Calculated properties

Ba2HfO4 [I4/mmm]
functional: BEEF-vdW
unit cell volume: 239.2 Å³
number of formula units Z: 2